Computed values

AgF2 (P41212) by r2SCAN meta-GGA → maximal altermagnetic spin-splitting energy 0.20 eV, average AM spin splitting 0.064 eV, energy of the lowest non-altermagnetic order relative to the lowest altermagnetic order 1.7 meV per magnetic atom
Ge₂MoO₆ (I4₁md) by r2SCAN+U → maximal altermagnetic spin-splitting energy 0.16 eV, average AM spin splitting 0.030 eV, energy of the lowest non-altermagnetic order relative to the lowest altermagnetic order 1.7 meV per magnetic atom